rhombohedral CaGe3 in R-3m
functional: r²SCAN
mean Bader basin volume (Ca): 13.7 Å³
mean Bader basin volume (Ge): 23.3 Å³

InGaAl2Br8 in P-3m1
functional: r2SCAN+rVV10
mean Bader basin volume (In): 33.7 Å³
mean Bader basin volume (Ga): 25.2 Å³
mean Bader basin volume (Al): 5.3 Å³
mean Bader basin volume (Br): 41.7 Å³

triclinic C23H16 in P-1
functional: r2SCAN+rVV10
mean Bader basin volume (C): 10.7 Å³
mean Bader basin volume (H): 6.9 Å³

orthorhombic CMg2Y3 in Cmmm
functional: r²SCAN
mean Bader basin volume (Y): 21.0 Å³
mean Bader basin volume (Mg): 29.4 Å³
mean Bader basin volume (C): 21.0 Å³

monoclinic Ba2Cu2PuS5 in C2/m
functional: r²SCAN
mean Bader basin volume (Ba): 25.9 Å³
mean Bader basin volume (Cu): 13.4 Å³
mean Bader basin volume (Pu): 18.7 Å³
mean Bader basin volume (S): 27.2 Å³

monoclinic Hf2NiRh in P21/m
functional: r²SCAN
mean Bader basin volume (Hf): 14.0 Å³
mean Bader basin volume (Ni): 17.3 Å³
mean Bader basin volume (Rh): 22.2 Å³

rhombohedral AlCr3Mg2S8 in R-3m
functional: r²SCAN
mean Bader basin volume (Mg): 6.3 Å³
mean Bader basin volume (Al): 4.7 Å³
mean Bader basin volume (Cr): 9.8 Å³
mean Bader basin volume (S): 27.1 Å³

NaMgSbTe3 in P21/m
functional: r2SCAN+rVV10
mean Bader basin volume (Na): 11.3 Å³
mean Bader basin volume (Mg): 7.2 Å³
mean Bader basin volume (Sb): 26.0 Å³
mean Bader basin volume (Te): 49.9 Å³

orthorhombic PdPt14Rh in Amm2
functional: r²SCAN
mean Bader basin volume (Rh): 13.7 Å³
mean Bader basin volume (Pd): 13.7 Å³
mean Bader basin volume (Pt): 15.5 Å³

monoclinic CoSc4Zn in C2/c
functional: r²SCAN
mean Bader basin volume (Sc): 14.9 Å³
mean Bader basin volume (Co): 26.1 Å³
mean Bader basin volume (Zn): 35.8 Å³

orthorhombic Bi2S4Yb in Pnma
functional: r²SCAN
mean Bader basin volume (Yb): 16.4 Å³
mean Bader basin volume (Bi): 22.2 Å³
mean Bader basin volume (S): 26.6 Å³

rhombohedral LiS8Tl3Zr3 in R-3m
functional: r²SCAN
mean Bader basin volume (Li): 3.7 Å³
mean Bader basin volume (Tl): 29.3 Å³
mean Bader basin volume (Zr): 12.6 Å³
mean Bader basin volume (S): 28.9 Å³